Calculated properties

Formula & Symmetry & Method & Result \\
\hline
AuZn2AlTe4 & I-42m & PET-OMat-S (machine-learned potential) & conventional cell volume (16 atoms) 483.1 Å³ \\
Cu7Ag & P-6m2, no. 187 & MACE-MPA-0 (machine-learned potential) & volume of the unit cell 102.9 Å³; number of formula units Z 1 \\
TiSiC2 & P3m1, no. 156 & PET-MAD-S 1.6 (machine-learned potential) & cell volume (8 atoms) 93.48 Å³ \\
CSi7 & Pmm2, no. 25 & DFT-LDA & volume of the unit cell (8 atoms) 134.4 Å³ \\
CeAu4In2 & I4/mmm, no. 139 & GGA-PBE & cell volume V 300.9 Å³; number of formula units Z 2 \\
In2AlN2As & P3m1, no. 156 & r2SCAN meta-GGA & cell volume V (6 atoms) 105.9 Å³ \\
KSrTiOsO6 & P4/nmm, no. 129 & r²SCAN+U & cell volume V (20 atoms) 239.6 Å³; volume per atom 11.98 Å³ \\
BaCaZnSn & F-43m, no. 216 & r2SCAN meta-GGA & volume of the unit cell 510.2 Å³; number of formula units Z 4 \\
La3Pd2AgIn3 & P-62m, no. 189 & r2SCAN meta-GGA & volume of the conventional unit cell (9 atoms) 222.7 Å³; volume per atom 24.74 Å³ \\
Ga2Al3P4As & Imm2 & r²SCAN+D4 & conventional cell volume 413.4 Å³; number of formula units Z 2 \\
MnFe5Al6 & Cmmm & SevenNet-0 (machine-learned potential) & unit cell volume 287.6 Å³; number of atoms in the cell 24 \\
Cu2CdSnTeSe3 & Cm, no. 8 & r²SCAN+rVV10 & unit-cell volume (Z = 2) 408.6 Å³; volume per atom 25.54 Å³ \\
NiGeSb & Pbca, no. 61 & r²SCAN+rVV10 & conventional cell volume 424.3 Å³; number of atoms in the cell 24; volume per atom 17.68 Å³ \\
PbSnSSe & P2/m, no. 10 & r²SCAN-L & unit cell volume (8 atoms) 217.8 Å³ \\
Al3InGaP3As2 & Pm, no. 6 & GGA-PBEsol & conventional cell volume 445.5 Å³; number of atoms in the cell 20 \\
Sc2PtPdGa4 & Amm2, no. 38 & r2SCAN meta-GGA & unit-cell volume 268.9 Å³; number of formula units Z 2 \\